Formula	Symmetry	Theory	Result
Sr6Cd5	Immm	r2SCAN	volume of the conventional unit cell (Z = 2) 787.4 Å³
Ca<sub>2</sub>NiSi<sub>2</sub>O<sub>7</sub>	P-42<sub>1</sub>m	PBE+U	volume of the conventional unit cell 313.9 Å³; number of formula units Z 2; volume per atom 13.08 Å³